DFT results

Sc8ZnC4 (C2/m)
functional: r2SCAN
calculated band gap E$_g$: 0.00 eV

K$_6$BrF$_5$ (C2/m, No. 12)
functional: HSE06
calculated band gap E$_g$: 6.54 eV

NiBrCl (Pmn2$_1$, No. 31)
functional: r2SCAN+U+rVV10
calculated band gap E$_g$: 2.66 eV

Ni$_2$IBr$_3$ (P$\bar{3}$m1, No. 164)
functional: HSE06
calculated band gap E$_g$: 2.74 eV

Cu$_2$AlGaSeTe$_3$ (Cm, No. 8)
functional: sX-LDA
calculated band gap E$_g$: 0.58 eV

9R-ZnS
functional: r2SCAN
calculated band gap E$_g$: 2.75 eV
experimental value: ZnS (β, F-43m): band gap 3.54 eV (300 K)

CsHO (Cmc2$_1$, No. 36)
functional: DD-r2SCANH
calculated band gap E$_g$: 7.28 eV

CsH2AsO4 (Fdd2)
functional: HSE06
calculated band gap E$_g$: 6.06 eV

Hg2BrF2 (P-1)
functional: HSE06
calculated band gap E$_g$: 2.80 eV

Ca$_2$PaNpO$_8$ (P2/m, No. 10)
functional: HSE06
calculated band gap E$_g$: 2.34 eV

AcTeF (P63/mmc)
functional: HSE06
calculated band gap E$_g$: 2.06 eV

MnPdTe$_4$ (P2/m, No. 10)
functional: HSE06
calculated band gap E$_g$: 0.00 eV